Computed values

BiRbSTe (R3m) was studied in optPBE-vdW, where its electron effective mass m* equals 0.17 m_0.

Within r²SCAN, YNbNi2Sn2 (Pmn21) is found to have an electron effective mass m* of 0.74 m_0.

the rubidium zinc ruthenium chloride RbZnRuCl₆ (P312) was studied in r2SCAN+rVV10, where its electron effective mass m* equals 20.00 m_0.

Within r²SCAN, SrCu2F8 (I422) is found to have an electron effective mass m* of 7.20 m_0.